Calculated properties

K₃Mn₂GeCl₉ [P-3m1] | r2SCAN + spin-orbit coupling | MAE/V -0.0078 MJ/m³ | magnetocrystalline energy -0.0094 meV per magnetic atom
FrKMnCl₄ [P2₁/m] | r2SCAN + spin-orbit coupling | MAE/V 0.011 MJ/m³
MnSb2S4 [C2/m] | r2SCAN + spin-orbit coupling | MAE/V 0.15 MJ/m³ | magnetocrystalline energy 0.16 meV per magnetic atom
Sc3VNi12 [P4/mmm] | r2SCAN + spin-orbit coupling | MAE/V 0.031 MJ/m³ | magnetocrystalline energy 0.0074 meV per magnetic atom | net spin magnetization 0.06 T
monoclinic Ni₃Se₄ | r2SCAN + spin-orbit coupling | MAE/V 0.80 MJ/m³ | magnetocrystalline energy 0.20 meV per magnetic atom
Ti2CoPt2CuZn2 [P-4m2] | r2SCAN + spin-orbit coupling | MAE/V -0.33 MJ/m³ | magnetocrystalline energy -0.23 meV per magnetic atom
ZrFeIn₅ [P4/mmm] | r2SCAN + spin-orbit coupling | MAE/V -1.16 MJ/m³ | magnetocrystalline energy -1.1 meV per magnetic atom
NiRhCu₂ [P4mm] | r2SCAN + spin-orbit coupling | MAE/V 1.86 MJ/m³ | magnetocrystalline energy 0.28 meV per magnetic atom | magnetic anisotropy field HK 13 T | magnetic hardness parameter √(K/(μ₀M_s²)) 4.14 | upper bound on (BH)_max 27 kJ/m³ | net spin magnetization 0.37 T
Mo₂Fe₃Si [P6₃/mmc] | r2SCAN + spin-orbit coupling | MAE/V -2.86 MJ/m³ | magnetocrystalline energy -0.45 meV per magnetic atom | net spin magnetization 1.13 T
FeNiRh₂ [I-4m2] | r2SCAN + spin-orbit coupling | MAE/V -0.86 MJ/m³ | magnetocrystalline energy -0.14 meV per magnetic atom | net spin magnetization 1.21 T
FeVSe₄ [Cm] | r2SCAN + spin-orbit coupling | MAE/V 0.30 MJ/m³ | magnetocrystalline energy 0.11 meV per magnetic atom | net spin magnetization 0.09 T
Hf₅Mn₄Ag [P4/mmm] | r2SCAN + spin-orbit coupling | MAE/V 10.2 MJ/m³ | magnetocrystalline energy 5.6 meV per magnetic atom | magnetic anisotropy field HK 76 T | magnetic hardness parameter √(K/(μ₀M_s²)) 10.56 | upper bound on (BH)_max 23 kJ/m³ | net spin magnetization 0.34 T
Sc₂CoAl₃ [P6₃/mmc] | r2SCAN + spin-orbit coupling | MAE/V 0.11 MJ/m³ | magnetocrystalline energy 0.068 meV per magnetic atom
VCrRhPt [I-4m2] | r2SCAN + spin-orbit coupling | MAE/V -1.62 MJ/m³ | magnetocrystalline energy -0.28 meV per magnetic atom
FeIr₄Zn₂Ge [P4/mmm] | r2SCAN + spin-orbit coupling | MAE/V -3.05 MJ/m³ | magnetocrystalline energy -2.1 meV per magnetic atom | net spin magnetization 0.48 T
Ni5Rh2Pt5 [C2/m] | r2SCAN + spin-orbit coupling | MAE/V 2.55 MJ/m³ | magnetocrystalline energy 0.36 meV per magnetic atom | magnetic anisotropy field HK 10 T | magnetic hardness parameter √(K/(μ₀M_s²)) 2.90 | upper bound on (BH)_max 76 kJ/m³ | net spin magnetization 0.62 T
FeCo₃ [P-1] | r2SCAN + spin-orbit coupling | MAE/V 0.18 MJ/m³ | magnetocrystalline energy 0.012 meV per magnetic atom | magnetic anisotropy field HK 0.20 T | magnetic hardness parameter √(K/(μ₀M_s²)) 0.21 | upper bound on (BH)_max 323 kJ/m³ | net spin magnetization 2.22 T
MgMnIr₄Ga₂ [P4/mmm] | r2SCAN + spin-orbit coupling | MAE/V 5.62 MJ/m³ | magnetocrystalline energy 3.9 meV per magnetic atom
ZnMnTeSe [R3m] | r2SCAN + spin-orbit coupling | MAE/V 0.14 MJ/m³ | magnetocrystalline energy 0.090 meV per magnetic atom
HgMnTe₂ [R3m] | r2SCAN + spin-orbit coupling | MAE/V 2.36 MJ/m³ | magnetocrystalline energy 1.6 meV per magnetic atom | magnetic anisotropy field HK 17 T | magnetic hardness parameter √(K/(μ₀M_s²)) 4.93 | upper bound on (BH)_max 24 kJ/m³ | net spin magnetization 0.35 T
LaCrSeO₆ [P-31c] | r2SCAN + spin-orbit coupling | MAE/V 0.059 MJ/m³ | magnetocrystalline energy 0.042 meV per magnetic atom
MnGa₂I₂Cl₆ [C2/m] | r2SCAN + spin-orbit coupling | MAE/V 0.0073 MJ/m³ | magnetocrystalline energy 0.015 meV per magnetic atom | net spin magnetization 0.18 T
CoGeON [P4/mmm] | r2SCAN + spin-orbit coupling | MAE/V -6.80 MJ/m³ | magnetocrystalline energy -1.7 meV per magnetic atom
VPd₂ [Immm] | r2SCAN + spin-orbit coupling | MAE/V 0.31 MJ/m³ | magnetocrystalline energy 0.083 meV per magnetic atom